At the AMSET without the carriers' screening of phonons (r2SCAN's bands fitted to HSE06's, with spin-orbit coupling) level, kesterite Cu2ZnSiTe4 (temperature: 600, bands: hse06, carriers: holes, doping: 19) shows a p-type Seebeck coefficient S (10¹⁹ cm⁻³, 600 K, AMSET) of 352 uV/K.